CdInPS [No. 160] by r2SCAN+rVV10 -> phonon cutoff frequency 359 cm-1, frequency of the highest longitudinal optical (LO) mode at the Γ point 348 cm-1, average phonon frequency 191 cm-1, Debye temperature θ_D from the average phonon frequency 366 K, largest phonon DOS gap 51 cm-1, phonon zero-point energy E_ZP 35.4 meV atom⁻¹